With r2SCAN + spin-orbit coupling, we obtain for B1 Li1 Si2 (P42/nmc) a r2SCAN gap with the coupling of 1.30 eV. Calculations on Ag3 Cl2 F6 Mn1 (C2/m) with r2SCAN+U yield a states at the Fermi level of 0.32 per eV per atom. Calculations on Cu2MoBr6 (R-3) (-2.4% biaxial strain in the (0001) plane) with HSE06+D3(BJ) yield a largest spin moment on one atom of 1.664 μB, an energy relative to the unstrained cell of 7.596 meV/atom and a mean in-plane stress, positive in tension of -2.216 GPa. With DFT-r2SCAN, we obtain for Al6 Fe1 Ga2 (P-62m) a largest spin moment within a sphere of 0.93 μB. Calculations on the (011) surface of AgAuF5 (P-1) (ending in F over F and AgAuF) with DFT-r2SCAN yield a moment within spheres of topmost atoms (Ag) of 0.39 μB. Calculations on Ca1 Ni4 Si2 (P42/mnm) with DFT-r2SCAN yield a width of hyperbolic range of 0.00 eV and a mean interband ε2 from 800 to 2500 nm of 37. With DFT-r2SCAN, we obtain for As3 Cs2 Li3 Se1 W1 (P21/c) a computed least direct gap of 0.95 eV. With DFT-r2SCAN, we obtain for B3 Nb2 (Cmcm) a rms displacement along one axis at 0 K (Nb) of 0.029 Å and a rms displacement along one axis at 0 K (B) of 0.053 Å.